Simulation summary

r2SCAN meta-GGA predicts that Ag3F12K5 (P-1, No. 2) has a mass density of 3.67 g/cm^3, an energy above the convex hull of competing phases of -2 meV atom⁻¹, a cohesive energy (E_coh) of 3.37 eV/atom and an electronic DOS g(EF) of 0.19 per eV per atom.